Calculated properties

Calculations on monoclinic Sc2NiGa3 (Cm, no. 8) with DFT-r2SCAN yield a mean interband ε″ (800–2500 nm) of 34.
With r²SCAN+rVV10, we obtain for CuP10 (P-1) a C24 of -28.1 GPa, a C25 of 1.9 GPa, a C26 of -6.7 GPa, a C34 of -44.3 GPa, a C35 of -2.7 GPa and a C36 of -2.7 GPa.